Calculations on monoclinic MgBe₂Se₃ in Cc (evaluated at temperature T = 300 K) with DFT-r2SCAN yield a third-order anharmonic force in classically sampled thermal configurations as a percent of the harmonic force of 18, a 4ph percentage of the scattering rate of heat-carrying modes of 6 and a Wigner coherence term as a percentage of total κL of 1.

With DFT-PBEsol, we obtain for orthorhombic BaCu₂HfS₄ in I222 (+2.4% strain along the [100] axis, no transverse cell relaxation) a minimum optical phonon frequency ω_min at the Γ point (imaginary modes negative) of -25.72 cm-1, an average electronic part of the relative permittivity of 6.964 and a directionally averaged long-wavelength refractive index of 2.639.

Calculations on hexagonal barium metagermanate (BaGeO₃) in P6̄2m with DFT-r2SCAN yield a Fröhlich coupling constant α for electrons of 2.65, a polaronic binding energy of a conduction electron of 121 meV, an electron polaron effective mass of 0.73 m0 and an average energy of the polar longitudinal-optic modes of 44 meV.

Calculations on KCuTe in P63/mmc with DFT-HSE06 yield a calculated E_gap of 1.8 eV.

With DFT-r2SCAN, we obtain for cubic ordered Sr₀.₅Ca₀.₅Sn₂ in F4̄3m a number of electrons in occupied 5s states per Sn atom of 1.6, a barycentre of the filled part of the Sn 5s band referenced to the Fermi energy of -6.93 eV, a number of electrons in occupied 5p states per Sn atom of 2.9 and a barycentre of the filled part of the Sn 5p band referenced to the Fermi energy of -3.02 eV.

Calculations on triclinic BaV₃O₈ in P1̄ (evaluated at temperature T = 300 K) with r2SCAN+U yield a lattice thermal conductivity along the a axis of 3.0 W/m-K, a lattice thermal conductivity along the b axis of 2.8 W/m-K and a LTC along the c-axis of 1.8 W/m-K.

Calculations on tetragonal GdCoC in P4₂/mmc with DFT-r2SCAN yield a ħω_p (intraband, unscreened) of 1.92 eV, a minimum principal-axis bare plasma energy ħω_p,min of 1.86 eV, an energy of the lowest-lying plasmon of 15.51 eV, an αs (opaque sample) of 52 %, a T_vis of a 10 nm film of 28 % and a hyperbolic window width of 0.00 eV.

With derived from ABINIT (r2SCAN) and from the RPA on formation and cohesion (on r2SCAN's orbitals), we obtain for tetragonal Sc₄CS₃ in I4/mmm a RPA–DFT formation energy discrepancy of 0.044 eV per atom.

With SG4, we obtain for a neutral missing Pt atom (site 3 of 4) in rhombohedral Ti₄Pt₄Ge₃Si in R3m (supercell size: 36 atoms, reference: pure elements) (remark: doubtful: it includes the strain energy of another functional's geometry) an energy of formation of 3.6 eV.

With DFT-r2SCAN, we obtain for triclinic BiVS₂ in P1̄ a barycentre of the filled part of the S 3p band referenced to the Fermi energy of -3.57 eV.

Calculations on a missing S atom in rhombohedral MgGa₂Se₂S₂ in R3̄m with DD-RSH-CAM (remark: further charges may be stable) yield a charge-state transition level (+2/0) referenced to the VBM of 1.33 eV and a charge-state transition level (+2/0) under the CBM of 1.65 eV.

Calculations on rhombohedral Ca₃GeI₈ in R3̄m with r2SCAN+rVV10 yield an E_above_hull of 6 meV atom⁻¹, a crystal binding energy relative to isolated atoms of 3.32 eV per atom, a volumetric mass density of 4.25 g/cc and a ΔHf (incl. SOC) of -1.440 eV per atom.